We ran DFT-r2SCAN on AgIn$_{2}$GaSn [P4/nmm] and found that its ΔE$_{hull}$ is 137 meV per atom, its E$_{coh}$ is 2.66 eV per atom, its D(E$_{F}$) is 0.40 per eV per atom, its Sommerfeld constant without mass enhancement is 4.70 mJ/(mol K²), its mass per unit volume is 7.53 g/cc and its formation energy per atom including spin-orbit coupling is 0.099 eV per atom.
We ran r2SCAN+rVV10 on Mg$_{2}$ZnBi$_{2}$ [P3m1] and found that its ΔE$_{hull}$ is 49 meV per atom, its E$_{coh}$ is 2.24 eV per atom, its D(E$_{F}$) is 0.10 per eV per atom, its Sommerfeld constant without mass enhancement is 1.25 mJ/(mol K²), its mass per unit volume is 6.76 g/cc and its formation energy per atom including spin-orbit coupling is -0.141 eV per atom.